Crystal, Space group, Functional, Result
CaYZn, I4mm, hybrid DFT (HSE06), cell volume 173.0 Å³; number of formula units Z 2
ZrAu2, I4/mmm, rev-vdW-DF2, cell volume 112.2 Å³; number of atoms in the cell 6
Sc2TiGaC (scandium titanium gallium carbide), "P4/mmm, no. 123", BEEF-vdW, cell volume (5 atoms) 83.51 Å³
NaPd4InSi (sodium palladium indium silicide), "P4/mmm, no. 123", DFT (PBEsol), cell volume 111.8 Å³; number of formula units Z 1; volume per atom 15.97 Å³
LiGaSSe, "I212121, no. 24", DFT (PBEsol), cell volume (Z = 4) 346.1 Å³; volume per atom 21.63 Å³
BaZr3, Fm-3m, DFT (PBE), cell volume 427.1 Å³; number of atoms in the cell 16
AgTaAs2 (silver tantalum arsenide), "R-3m, no. 166", DFT (PBE), cell volume (hexagonal axes) 230.6 Å³; number of atoms in the cell 12
Zn6SSe5, "Cm, no. 8", DFT (r2SCAN), cell volume 532.8 Å³; number of atoms in the cell 24
Co2B (cobalt boride), "P6222, no. 180", DFT (r2SCAN), cell volume (18 atoms) 154.6 Å³
Na2TlSbO4, I-42m, DFT (r2SCAN), cell volume (Z = 2) 267.2 Å³
ThCr2Si2-type BaPd2As2, -, DFT (PBE), cell volume (10 atoms) 217.7 Å³
Tl2Ni(H2P2O7)2·2H2O, "P-1, no. 2", r2SCAN+U+rVV10, cell volume (Z = 1) 349.7 Å³; volume per atom 11.28 Å³